When ScIr4B [P6/mmm] is calculated with r2SCAN, the average QTAIM charge of Sc is 1.78 e, the average QTAIM charge of Ir is -0.48 e and the average QTAIM charge of B is 0.14 e.

When VRh₂Cu [Fm-3m] is calculated with r2SCAN, the average QTAIM charge of V is 1.29 e, the average QTAIM charge of Rh is -0.67 e and the average QTAIM charge of Cu is 0.06 e.

We ran r2SCAN+U on LiV(SO₄)₂ [P1] and found that its average QTAIM charge of Li is 0.92 e, its average QTAIM charge of V is 2.09 e, its average QTAIM charge of S is 4.13 e and its average QTAIM charge of O is -1.41 e.

We ran r2SCAN on Hf₄Fe₃Ni [Pmmm] and found that its average QTAIM charge of Hf is 1.31 e, its average QTAIM charge of Fe is -1.29 e and its average QTAIM charge of Ni is -1.35 e.

We ran r2SCAN+rVV10 on Ba₂GaAlTe₅ [Cmc2₁] and found that its average QTAIM charge of Ba is 1.39 e, its average QTAIM charge of Ga is 0.69 e, its average QTAIM charge of Al is 1.86 e and its average QTAIM charge of Te is -1.06 e.

We ran r2SCAN+rVV10 on C₈H₂₄La₂O₂₀P₄ [P-1] and found that its average QTAIM charge of La is 2.33 e, its average QTAIM charge of H is 0.50 e, its average QTAIM charge of C is -0.35 e, its average QTAIM charge of P is 3.65 e and its average QTAIM charge of O is -1.42 e.

When Ba₂CmReO₆ [Fm-3m] is calculated with r2SCAN, the average QTAIM charge of Ba is 1.58 e, the ⟨q_Bader⟩(Cm) is 2.03 e, the average QTAIM charge of Re is 2.57 e and the average QTAIM charge of O is -1.29 e.

We ran r2SCAN on Cu₁₂Al₃Si [P4/mmm] and found that its average QTAIM charge of Cu is -0.40 e, its average QTAIM charge of Al is 1.62 e and its average QTAIM charge of Si is 0.01 e.

We ran r2SCAN on TiPo [P6₃/mmc] and found that its average QTAIM charge of Ti is 1.17 e and its average QTAIM charge of Po is -1.17 e.

When BaSrY₄O₈ [Pmc2₁] is calculated with r2SCAN, the average QTAIM charge of Ba is 1.51 e, the average QTAIM charge of Sr is 1.58 e, the average QTAIM charge of Y is 2.19 e and the average QTAIM charge of O is -1.48 e.

When Ca₂AuZn₃ [Fmmm] is calculated with r2SCAN, the average QTAIM charge of Ca is 1.40 e, the average QTAIM charge of Au is -1.37 e and the average QTAIM charge of Zn is -0.48 e.

When C₁₅H₁₂O₂ [P2₁] is calculated with r2SCAN+rVV10, the average QTAIM charge of C is 0.11 e, the average QTAIM charge of H is 0.06 e and the average QTAIM charge of O is -1.20 e.

When lead chloroiodide [Pnma] is calculated with r2SCAN+rVV10, the average QTAIM charge of Pb is 1.23 e, the average QTAIM charge of I is -0.54 e and the average QTAIM charge of Cl is -0.69 e.

We ran r2SCAN on Hf₃TiZn₁₂ [P4/mmm] and found that its average QTAIM charge of Hf is 1.37 e, its average QTAIM charge of Ti is 1.24 e and its average QTAIM charge of Zn is -0.44 e.

We ran r2SCAN on TiCrIrGa [F-43m] and found that its average QTAIM charge of Ti is 1.35 e, its average QTAIM charge of Cr is 0.43 e, its average QTAIM charge of Ir is -1.93 e and its average QTAIM charge of Ga is 0.15 e.

We ran r2SCAN+rVV10 on Tl(H₂)(SH) [Pmc2₁] and found that its average QTAIM charge of Tl is 0.59 e, its average QTAIM charge of H is -0.03 e and its average QTAIM charge of S is -0.51 e.

When EuP₆N₁₂H₄ [Fmm2] is calculated with r2SCAN, the average QTAIM charge of Eu is 1.63 e, the average QTAIM charge of P is 3.66 e, the average QTAIM charge of N is -2.12 e and the average QTAIM charge of H is 0.45 e.

We ran r2SCAN+U+rVV10 on KCuBr₃ [P2₁/c] and found that its average QTAIM charge of K is 0.85 e, its average QTAIM charge of Cu is 0.83 e and its average QTAIM charge of Br is -0.56 e.

We ran r2SCAN+rVV10 on RbBaAsS4 [P21/m] and found that its average QTAIM charge of Rb is 0.85 e, its average QTAIM charge of Ba is 1.51 e, its average QTAIM charge of As is 1.19 e and its average QTAIM charge of S is -0.89 e.

When itsiite (Ba₂CaSi₄B₂O₁₄) is calculated with r2SCAN, the average QTAIM charge of Ba is 1.69 e, the average QTAIM charge of Ca is 1.63 e, the average QTAIM charge of Si is 3.33 e, the average QTAIM charge of B is 2.44 e and the average QTAIM charge of O is -1.66 e.

We ran r2SCAN on Cr5Rh6Ga [Immm] and found that its average QTAIM charge of Cr is 0.85 e, its average QTAIM charge of Rh is -0.78 e and its average QTAIM charge of Ga is 0.44 e.

We ran r2SCAN on RuPtAl₂ [P4/mmm] and found that its average QTAIM charge of Ru is -1.92 e, its average QTAIM charge of Pt is -2.39 e and its average QTAIM charge of Al is 2.16 e.

When Ta5V5Si6 [Amm2] is calculated with r2SCAN, the average QTAIM charge of Ta is 0.80 e, the average QTAIM charge of V is 0.82 e and the average QTAIM charge of Si is -1.35 e.

When Sr₃Al₃Si₂ [Cmcm] is calculated with r2SCAN, the average QTAIM charge of Sr is 1.32 e and the average QTAIM charge of Si is -2.40 e.